| formula | space group | theory | unit cell volume [Å³] | number of formula units Z |
|---|---|---|---|---|
| V4ZnCu3O14 | P1 | r2SCAN+U | 293.3 | 1 |